Calculated properties

Crystal	Symmetry	System	Theory	Remark	Result	measured
Sr$_{2}$Ag$_{6}$Zn$_{3}$ intermetallic	R$\bar{3}$c	-	r2SCAN	-	free-carrier plasma frequency 4.82 eV; rms band velocity at the Fermi level 6.89 ×10⁵ m/s; interconnect figure of merit ρλ 15.4 ×10⁻¹⁶ Ω m²; minimum plasma energy ħω_p 4.77 eV; max. plasma freq. 4.92 eV; figure of merit ρλ along the optimal transport axis 14.8 ×10⁻¹⁶ Ω m²	-
YB$_{3}$O$_{6}$	Ibam	H interstitial, in the growth environment that most promotes this defect	r2SCAN with HSE06 band edges	further charges may be stable	ΔE$_{f}$(q = +1) with the Fermi energy at the VBM -1.50 eV; ΔE$_{f}$(q = -1) with the Fermi energy at the VBM 5.53 eV	-
WNb2C2Si	P63/mmc	-	r2SCAN	-	near-Fermi-level density of states (DOS, window half-width ≈ 0.4 eV) 0.530 states/eV per atom	-
Ca$_{8}$Rh$_{2}$Pt intermetallic	Cm	-	r2SCAN	-	Ca 3d partial density of states at the Fermi level per eV per Ca atom 0.46; Rh 4d partial density of states at the Fermi level per eV per Rh atom 0.23; Pt 5d partial density of states at the Fermi level per eV per Pt atom 0.11	-
MgPTe$_{3}$	C2/m	positive charge carriers (holes)	r2SCAN with spin–orbit coupling	The undoped crystal's own electrons and holes change the coefficient by 10 μV/K or more up to 10¹⁸ per cm³ at 900 K, and the second set's often at heavier doping and lower temperature too. Those values hang on the gap, and on giving electrons and holes the same relaxation time. r2SCAN usually makes a gap too narrow. HSE06 gives these bands a gap of 1.44 eV	largest ratio of power factor to scattering time at 300 K 11 ×10¹⁰ W/(m K² s); largest ratio of power factor to scattering time at 600 K 24 ×10¹⁰ W/(m K² s); largest ratio of power factor to scattering time at 900 K 30 ×10¹⁰ W/(m K² s)	-
PdY$_{8}$Te$_{4}$Se$_{3}$	R$\bar{3}$m	-	r2SCAN+rVV10	-	Fermi-level DOS including spin-orbit effects 0.41 per eV per atom	-
WB$_{2}$ (0001) grown on Sc$_{2}$C (0001)	-	-	r2SCAN+rVV10	-	interfacial work of separation 4.30 J/m^2; d$_{min}$ (film–substrate) 2.36 Å; contact potential across the interface 2.26 eV	-
TiMoAuAl	Pmmm	-	r2SCAN	-	calculated E$_{g}$^SOC 0.00 eV	-
monoclinic GeP	C2/m	-	revPBE	it relaxed far from the starting structure	ΔE$_{f}$ 0.0 eV per atom	formation enthalpy = -21 kJ/mol, or -0.109 eV/atom (298.15 K)
Zr4GaSb	P4/mcc	121Sb Mössbauer spectrum	r2SCAN	-	Sb Mössbauer isomer shift with respect to InSb 1.48 mm/s; Sb quadrupole coupling constant -11.66 mm/s; principal component of the electric field gradient at the antimony site 26.6 ×10²¹ V/m²; antimony electric field gradient (EFG) asymmetry parameter 0.00	-
Y$_{8}$NTe$_{4}$Se$_{3}$	R$\bar{3}$m	-	r2SCAN+rVV10	-	unscreened Drude plasma energy 2.25 eV; minimum unscreened plasma energy over polarizations 1.34 eV; energy of the lowest plasmon mode 16.09 eV; solar-weighted absorptance of an optically thick sample 55 %; T$_{vis}$ of a 10 nm film 52 %; hyperbolic spectral bandwidth Δ(ħω) 0.00 eV	-
Nb$_{3}$W$_{4}$Mo intermetallic	P4/mmm	-	r2SCAN	-	near-Fermi-level density of states (DOS, window half-width ≈ 0.4 eV) 0.519 states/eV per atom	-
Ir2MoGa	P4/mmm	193Ir Mössbauer spectrum	r2SCAN	-	Ir isomer shift relative to Ir metal 0.24 mm/s	-
K$_{2}$Si$_{4}$O$_{9}$	P$\bar{1}$	-	r2SCAN	-	effective hole mass m$_{h}$ parallel to [1$\bar{1}$0] 8.0 m_0; hole eff. mass (29° from a) 28 m_0	-
AcAuZn	P63/mmc	-	r2SCAN	-	optical dielectric constant (real part, 633 nm) -15; imaginary permittivity ε″ at 633 nm 11	-
nickel titanium fluoride NiTiF$_{6}$	R$\bar{3}$	-	HSE06	-	calculated smallest direct gap 5.11 eV	-
Ba$_{2}$ZnBi$_{2}$ intermetallic	Ibam	Tb incorporated on the Ba sublattice, in the growth environment that most promotes this defect	r2SCAN+rVV10 with HSE06 band edges	-	ΔE$_{f}$(q = +1) with the Fermi energy at the VBM 0.77 eV; ΔE$_{f}$(q = 0) with the Fermi energy at the VBM 1.30 eV	-
Au$_{8}$AgSn$_{2}$ intermetallic	C2/m	uniaxial strain ε = -0.5% along [100]	r2SCAN	-	near-Fermi-level density of states (DOS, window half-width ≈ 0.4 eV) 0.277 states/eV per atom	-
KMnW2O8	C2/m	-	r2SCAN with spin–orbit coupling	-	magnetic anisotropy constant K 1.32 MJ/m³; E$_{MAE}$ 1.6 meV per magnetic atom	-
CdPb$_{2}$O$_{2}$Br$_{2}$	C2/m	at T = 300 K	r2SCAN+rVV10	-	median free path ℓ of the phonons that carry heat 19 nm; κ-weighted median phonon speed 1.5 km/s; median relaxation time of heat-carrying phonons 12 ps	-
KTi3Si2O(PO4)6	P-31c	-	HSE06	-	maximum absolute site-projected moment within Ti spheres 0.38 μB	-
Ba$_{2}$GeP$_{2}$(010)	P2$_{1}$/c	top layer Ge, then 2 P	r2SCAN+rVV10	-	displacement of surface germanium atoms away from the middle of the slab 0.12 Å	-
lithium samarium europium oxide LiSmEu$_{2}$O$_{4}$	Pnma	-	r2SCAN	-	free-carrier plasma frequency 0.55 eV; rms band velocity at the Fermi level 1.13 ×10⁵ m/s; interconnect figure of merit ρλ 282 ×10⁻¹⁶ Ω m²; minimum plasma energy ħω_p 0.39 eV; max. plasma freq. 0.71 eV; figure of merit ρλ along the optimal transport axis 151 ×10⁻¹⁶ Ω m²	-
barytocalcite BaCaC2O6	-	-	r2SCAN	-	Fröhlich coupling constant α for electrons 6.03; hole Fröhlich parameter α$_{h}$ 8.32; mean longitudinal optical phonon energy 46 meV	-